DFT results

We ran r2SCAN on H1 P1 Zn1 (Cc) and found that its energy above hull is 67 meV/atom, its cohesive energy is 2.53 eV/atom and its density is 3.26 g/cm³.